r²SCAN predicts that the CdSnAsP(001) surface (#24) has a surface ionization energy of 5.3 eV.
HSE06 gives the SrZnNiF6(10-11) surface (#163) (top layer F, then SrF (out of SrF2) and Zn, from the bulk band edges) a surface ionization energy of 7.9 eV.
r²SCAN predicts that the Cs2SnCl2At2(100) surface (#139) (11.1 Å slab) has a surface ionization energy of 5.0 eV.
HSE06 gives the bismuth triselenide(40-1) surface (#12) (top layer Se, then Bi, Se, Bi and Se, from the bulk band edges) a surface ionization energy of 5.3 eV.